Compound; Symmetry; Method; Remark; Result
Cu₂Al₂SeS₃; C2, no. 5; r2SCAN+D3(BJ); -; "unit cell volume 301.1 Å³; number of formula units Z 2; volume per atom 18.82 Å³"
WVO₄; I4₁md, no. 109; MACE-MPA-0 (machine-learned potential); doubtful: it relaxed to a cell whose proportions differ from the given one's by over 8%; "unit cell volume 276.2 Å³; number of formula units Z 4"
PbAlGeH; P3m1, no. 156; PET-MAD-S 1.6 (machine-learned potential); doubtful: it relaxed to a cell whose proportions differ from the given one's by over 8%; unit cell volume (Z = 1) 79.53 Å³
V₂BC; Cmcm, no. 63; r2SCAN+rVV10; -; "unit cell volume 144.8 Å³; number of formula units Z 4"
Mg₆Cu₆Zn; P6/mmm, no. 191; r²SCAN; -; "volume of the conventional unit cell (Z = 1) 204.4 Å³; volume per atom 15.72 Å³"
AgCu₅Sn₆; P3̄m1, no. 164; PET-OMAD-S (machine-learned potential); -; "unit cell volume (Z = 1) 226.9 Å³; volume per atom 18.91 Å³"
Ga2Sc3InN6; Cm; AM05; -; "unit-cell volume 264.3 Å³; number of atoms in the cell 24"
ZrPtPd₂; P4/mmm, no. 123; r²SCAN; -; "unit cell volume 64.28 Å³; number of formula units Z 1; volume per atom 16.07 Å³"
GeTiO3; P4mm; AM05; -; cell volume V (5 atoms) 63.34 Å³
ReSTe; R3m; r2SCAN+D3(BJ); -; "unit-cell volume (hexagonal axes, 9 atoms) 185.5 Å³; volume per atom 20.62 Å³"
C40 niobium disilicide; -; HSE06+D3; -; unit cell volume (Z = 3) 124.3 Å³
Cd₃PbSe₄; Amm2, no. 38; GGA-PBEsol; -; "volume of the unit cell (16 atoms) 490.5 Å³; volume per atom 30.66 Å³"
PdH; Pbam; r²SCAN; -; "unit cell volume (16 atoms) 142.9 Å³; volume per atom 8.930 Å³"
ZrCo₂Si₂; Pbcm, no. 57; r²SCAN; -; "volume of the conventional unit cell (Z = 4) 260.4 Å³; volume per atom 13.02 Å³"
Y₃Rh₂Pt; P4/mmm, no. 123; MS-PBEl; -; "unit cell volume 122.8 Å³; number of atoms in the cell 6; volume per atom 20.46 Å³"
PZO (PbZrO₃); Amm2, no. 38; GGA-PBEsol; -; "unit cell volume (Z = 2) 144.2 Å³; volume per atom 14.42 Å³"
Li₈Fe₃N₆; Ibam, no. 72; r²SCAN; -; volume of the unit cell (68 atoms) 643.3 Å³
Cs₂PbI₂Br₂; I4/mmm, no. 139; r2SCAN+rVV10; -; "cell volume 651.7 Å³; number of atoms in the cell 14"
Cs₄Te₂Se₃S; P1, no. 1; r2SCAN+rVV10; -; "unit cell volume 377.6 Å³; number of formula units Z 1; volume per atom 37.76 Å³"
Sc₂InGaO₆; P6̄m2, no. 187; r²SCAN; -; "cell volume 119.9 Å³; number of formula units Z 1"
GeSi₅C₆; P31m, no. 157; r2SCAN+rVV10; -; cell volume (12 atoms) 126.6 Å³
HfNbCN; R3m, no. 160; GGA-PBE; -; "conventional cell volume (hexagonal axes, 12 atoms) 139.0 Å³; volume per atom 11.58 Å³"
TaTi₃SiC₂; Cmcm, no. 63; r²SCAN; -; unit cell volume (28 atoms) 359.6 Å³
In₃GaS₄; I4̄2m, no. 121; LDA; -; "cell volume V 356.8 Å³; number of atoms in the cell 16; volume per atom 22.30 Å³"